{"compound": "Pt3PdSr4", "space_group": "Pmm2, No. 25", "method": "r2SCAN", "mean atomic volume [Å³/atom]": 26.6}
{"compound": "Ba2SrHf2O7", "space_group": "I4/mmm", "method": "WC", "mean atomic volume [Å³/atom]": 15.3}